First-principles data

According to r2SCAN, Rh2CuAuZn2Ge (Imm2) has a total magnetization of 0.00 μB per formula unit.